DFT results

MoPtAl2 (P4/mmm); DFT (r2SCAN); cell volume (4 atoms) 58.34 Å³; volume per atom 14.58 Å³